Simulation summary

[r2SCAN] Gd₃InS₆ (Pnnm, no. 58), 155Gd Mössbauer resonance: site-averaged isomer shift δIS (rel. to SmPd₃ source) = 0.58 mm/s
[r²SCAN+rVV10] Gd₂Cl₅ (P2₁/m, no. 11), 155Gd Mössbauer resonance: site-averaged isomer shift δIS (rel. to SmPd₃ source) = 0.64 mm/s